Computed values

With DFT-r2SCAN, we obtain for a neutral O vacancy in Gd3CuO6 in P-1 a vacancy-induced change in total magnetic moment of 2 μB.
Calculations on a neutral vacant platinum site (Va(Pt)) in platinum lead silicide Pt5PbSi in No. 123 with DFT-PBEsol yield a vacancy-induced change in total magnetic moment of 0.00 μB.
With DFT-r2SCAN, we obtain for a neutral O vacancy in CsCuO in Cmcm a vacancy-induced change in total magnetic moment of 0.00 μB.
Calculations on a neutral vacant oxygen site (Va(O)) in lead palladium oxide PbPd2O4 in No. 88 with DFT-r2SCAN yield a vacancy-induced change in total magnetic moment of 0.04 μB.
With DFT-r2SCAN, we obtain for a neutral N vacancy in Zr4ON in I41md a vacancy-induced change in total magnetic moment of 0.00 μB.
With DFT-r2SCAN, we obtain for a neutral vacant oxygen site (Va(O)) in bismuth aluminum oxide Bi3Al5O12 in No. 230 a vacancy-induced change in total magnetic moment of 0.00 μB.
With DFT-r2SCAN, we obtain for a neutral vacant aluminum site (Va(Al)) in aluminum vanadium oxide Al2VO5 in No. 15 a vacancy-induced change in total magnetic moment of 1 μB.
With DFT-r2SCAN, we obtain for a neutral vacant oxygen site (Va(O)) in nickel vanadium oxide Ni2V8O15 in No. 15 a vacancy-induced change in total magnetic moment of 2 μB.
With DFT-r2SCAN, we obtain for a neutral vacant platinum site (Va(Pt)) in Pt-Bi compound Pt2Bi3 in No. 148 a vacancy-induced change in total magnetic moment of 0.00 μB.